Computed values

## rhombohedral AgYSSe in #160
LDA results
minimum optical phonon frequency ω$_{min}$ at the Γ point (imaginary modes negative): 67.45 cm^-1

## tetragonal K$_4$TiS$_4$ in #137
r²SCAN+rVV10 shifted to the HSE06 gap results
direct absorption onset at α = 1 μm⁻¹: 3.87 eV
calculated optical absorption onset relative to E$_g$: 0.13 eV
direct absorption onset at α = 10 μm⁻¹: 3.93 eV
absorption coefficient at 589 nm from direct transitions: 0.00 per μm
η$_{max}$ of an ideal 0.5 μm thick solar cell (direct transitions only): 0.1 %

## groatite (NaCaMn$_2$(HPO$_4$)$_2$(PO$_4$))
r²SCAN+U results
valence-band separation E$_{v1}$ − E$_{v2}$ within the VBM spin channel: 0.00 eV

## CaAu2InAl in P4/nmm
r²SCAN results
K$_0$: 80 GPa

## orthorhombic KBeCrS$_3$ in #63
r²SCAN results
hole eff. mass (a direction): 0.49 m_0
hole effective mass along c: 6.9 m_0
hole effective mass along b: 13 m_0

## tetragonal Co$_4$Al$_3$Si in #123
PBEsol results
elastic constant C$_{13}$: 157.8 GPa
elastic constant C$_{33}$: 266.7 GPa
elastic constant C$_{44}$: 145.3 GPa
maximum local spin moment: 0.465 μ_B
ν$_H$: 0.273
polycrystalline longitudinal elastic wave velocity v$_l$: 7.292 km/s

## cubic Be$_4$Se$_3$O in #215, -2% uniaxial strain parallel to [110]
N12 results
E$_{strain}$: 3.434 meV/atom
tension-positive uniaxial stress: -3.960 GPa

## RbTeS3 in P-1
r²SCAN+rVV10 results
V$_{zz}$ at the Rb nucleus: 1.48 ×10²¹ V/m²
Rb-site field-gradient asymmetry parameter: 0.85
magnitude of e²qQ/h at the Rb site: 4.77 MHz
Rb NQR frequency ν$_{NQR}$ (highest line): 2.66 MHz
V$_{zz}$ at the Te nucleus: -33.3 ×10²¹ V/m²
Te-site field-gradient asymmetry parameter: 0.37